tetragonal Cu1 Pt1 W1 (100) surface (P4/nmm), 5.5 Å slab; vdW-DF (remark: doubtful: it includes the strain energy of another functional's geometry); surface energy 2.05 J m⁻²
orthorhombic B2 Co1 Mn2 (010) surface (Cmmm); r2SCAN; surface energy 2.78 J m⁻²
tetragonal Ce1 Ge2 Ni2 (100) surface (I4/mmm), 4.1 Å slab; PBEsol; surface energy 1.53 J m⁻²
cubic caesium (Cs) (Fm-3m), (100) facet, terminated by Cs over Cs; r2SCAN; surface energy 0.07 J m⁻²
Sn3As2Se6 (P-3), (10-11) surface, ending in Se over SnAs; r2SCAN+rVV10; surface energy 0.24 J m⁻²
monoclinic Ca2 N2 S1 (010) surface (C2/c), 3.9 Å slab; r2SCAN; surface energy 0.78 J m⁻²
Pr6RuBr10 (P-1), (001) surface, ending in Br over Br, Br and Pr; r2SCAN+rVV10; surface energy 0.17 J m⁻²
rhombohedral lithium hexafluorotantalate (LiTaF6) (R-3), (01-12) facet, terminated by F over 2 F; r2SCAN; surface energy 0.15 J m⁻²
Cs2ZnPb (Cmcm), (110) surface; r2SCAN; surface energy 0.22 J m⁻²
YSiTe3 (R-3), (0001) surface; r2SCAN+D4; surface energy 0.10 J m⁻²
tetragonal cerium tetraboride (CeB4) (P4/mbm), (201) facet; r2SCAN+rVV10; surface energy 2.40 J m⁻²
ScNi2Si2 (I4/mmm), (104) surface, no spin; r2SCAN; surface energy 1.76 J m⁻²
L10 PdAu (100) surface; r2SCAN; surface energy 1.45 J m⁻²
orthorhombic Cu1 Sn1 Zr1 (112) surface (Pnma); r2SCAN+rVV10; surface energy 1.69 J m⁻²
tetragonal F1 P1 Ru1 Sr1 (100) surface (P4/nmm), 4.0 Å slab; r2SCAN; surface energy 1.25 J m⁻²
MoPt3Pd3 (P63/m), (0001) surface, 4.5 Å film; vdW-DF3-opt2; surface energy 2.06 J m⁻²
Li3UO4 (I4/mmm), (100) surface, 8.9 Å film; HSE06 (remark: doubtful: it includes the strain energy of another functional's geometry); surface energy 0.69 J m⁻²
monoclinic O16 Pb2 Te7 (100) surface (C2); r2SCAN; surface energy 0.27 J m⁻²
orthorhombic In1 Sb2 Zr1 (010) surface (Amm2), 7.9 Å slab; r2SCAN; surface energy 0.82 J m⁻²
tetragonal Al17 Be1 Fe9 (001) surface (I4mm); r2SCAN; surface energy 1.54 J m⁻²
trigonal Be4 Mg1 Te5 (10-10) surface (P3m1); r2SCAN+rVV10; surface energy 0.43 J m⁻²
orthorhombic Ge1 Hg1 Se4 Sr1 (110) surface (Ama2), terminated by 2 Se over 2 Se and Hg; r2SCAN+rVV10; surface energy 0.40 J m⁻²
rhombohedral Al4 As1 In1 P4 (11-20) surface (R3m), 7.9 Å slab; PET-OMAD-S+D3(BJ) (machine-learned potential); surface energy 1.13 J m⁻²
orthorhombic C2 Mo2 Ti1 (001) surface (Cmcm); r2SCAN; surface energy 2.20 J m⁻²